Computed values

Calculations on CoP (Pnma) with r²SCAN+rVV10 yield a magnetic moment of 0.29 μB per formula unit.